First-principles data

We ran AM05 on Y2GeMoO8 in I-4 and found that its volume of the unit cell is 283.5 Å³ and its number of atoms in the cell is 24.
We ran BLYP+D3(BJ) on Sr2Ca2SiGeO8 in C2 and found that its unit cell volume is 407.7 Å³ and its number of formula units Z is 2.
When LiBaTaO4 in I-4 is calculated with DFT-HSE06, the conventional cell volume is 233.7 Å³ and the number of atoms in the cell is 14.
When SnGe2Se3 in P4/mmm is calculated with MACE-MPA-0 (machine-learned potential), the volume of the conventional unit cell (Z = 2) is 291.9 Å³.